| compound | symmetry | method | remark | magnetic moment per formula unit [μB] |
|---|---|---|---|---|
| Au1 Cu1 Fe1 Pt1 | I4̄m2 | LDA | another spin order may be lower | 3.42 |
| Br5 Ge2 Rb1 | Ama2 | r²SCAN+rVV10 | - | 0.00 |
| Al1 Au1 | P2₁/m | PBEsol | - | 0.00 |
| Mn1 Ni1 S3 Se1 | Cm | HSE06 | another spin order may be lower | 2.72 |
| In1 Ni2 Y2 | Cmmm | r2SCAN | - | 0.00 |
| Ca5 Pd2 Sn1 | I4/mcm | r2SCAN | - | 0.37 |
| Pb1 Y1 | P4/mmm | r2SCAN | the magnetic order is undecided | 0.00 |
| Os1 Sc2 | Pnma | r2SCAN | - | 0.00 |
| O5 Sc1 Sr2 V1 | Ima2 | r2SCAN | another spin order may be lower | 2.00 |